First-principles data

Zn4SiGeO8 in C2/m by rigid-ion Morse (force field) -> conventional cell volume (28 atoms) 280.5 Å³
Cu9Co8Se16 in I-42m by DFT (PBEsol) -> conventional cell volume (Z = 2) 1228 Å³
C14 TiCr2 in P6_3/mmc by HSEsol -> conventional cell volume 156.0 Å³, number of atoms in the cell 12, volume per atom 13.00 Å³
Si2GeC in P-4m2 by GFN1-xTB (tight binding) -> conventional cell volume (Z = 1) 65.22 Å³
CrU(PO4)2 in Cm by r2SCAN+U -> conventional cell volume (Z = 2) 286.1 Å³, volume per atom 11.92 Å³
BaMg6In2 in P4/mmm by PBEsol+U -> conventional cell volume 235.4 Å³, number of atoms in the cell 9
L10 CrPd by DFT (PBE) -> conventional cell volume (2 atoms) 28.78 Å³, volume per atom 14.39 Å³
Li4CdGe2TeS6 in Cc by r2SCAN+rVV10 -> conventional cell volume (Z = 4) 1229 Å³, volume per atom 21.94 Å³